Simulation summary

| Formula | Space group | Theory | Remark | Result |
|---|---|---|---|---|
| YZrP2 | No. 166 | PET-MAD-S 1.6 (machine-learned potential) | - | unit cell volume (hexagonal axes, 12 atoms) 247.1 Å³; volume per atom 20.59 Å³ |
| HfTaTiSi6 | No. 3 | DFT (r2SCAN) | - | unit cell volume 133.0 Å³; number of atoms in the cell 9 |
| Ge3Te4 | No. 62 | DFT (r2SCAN) | - | unit cell volume (28 atoms) 888.4 Å³ |
| TiPtO4 | No. 10 | DFT (PBEsol) | - | unit cell volume (Z = 1) 63.72 Å³ |
| Lu2SnTe4 | No. 13 | r2SCAN+rVV10 | - | unit cell volume 913.9 Å³; number of atoms in the cell 28; volume per atom 32.64 Å³ |
| CrGa | P21 | MACE-MPA-0 (machine-learned potential) | - | unit cell volume (Z = 4) 112.6 Å³ |
| Ga3NPAs | No. 8 | DFT (PBEsol) | - | unit cell volume (12 atoms) 209.8 Å³ |
| GdCoAl5 | No. 123 | r2SCAN+rVV10 | - | unit cell volume (7 atoms) 119.4 Å³ |
| MnGe2Te2F2 | No. 115 | DFT (r2SCAN) | - | unit cell volume (Z = 1) 146.2 Å³; volume per atom 20.88 Å³ |
| ScRhCuSi2 | No. 119 | PET-OMAD-S (machine-learned potential) | - | unit cell volume 146.9 Å³; number of atoms in the cell 10 |
| TlSiS3 | P-31m | HSE06+D3 | - | unit cell volume (Z = 2) 229.7 Å³; volume per atom 22.97 Å³ |
| Be2CdS2Se | Cmc21 | PET-OMAD-S (machine-learned potential) | - | unit cell volume 429.1 Å³; number of formula units Z 4 |
| beta-Ti | - | CHGNet 0.3.0 (machine-learned potential) | - | unit cell volume (2 atoms) 34.97 Å³; volume per atom 17.48 Å³ |
| Sc2NiPtCu2Sn2 | P-4m2 | DFT (r2SCAN) | - | unit cell volume (Z = 1) 130.4 Å³; volume per atom 16.30 Å³ |
| ThCr2Si2-type BaRu2As2 | No. 139 | DFT (PBE) | - | unit cell volume 216.9 Å³; number of atoms in the cell 10 |
| Mn3Si | No. 223 | LAK | doubtful | unit cell volume (8 atoms) 121.9 Å³ |